{"compound": "C2H4N2S2", "space_group": "P2_1/c", "method": "r²SCAN+D3(BJ)", "cell volume V [Å³]": 241.4, "number of atoms in the cell": 20}
{"compound": "NbVCo6", "space_group": "P-6m2", "method": "DFT-r2SCAN", "conventional cell volume [Å³]": 88.90, "number of atoms in the cell": 8}
{"compound": "BaAl3Ge2", "space_group": "C2/m", "method": "DFT-r2SCAN", "volume of the conventional unit cell (24 atoms) [Å³]": 563.5}
{"compound": "Rb2VI5Br", "space_group": "I4mm", "method": "DFT-PBEsol", "unit cell volume (18 atoms) [Å³]": 663.5, "volume per atom [Å³]": 36.86}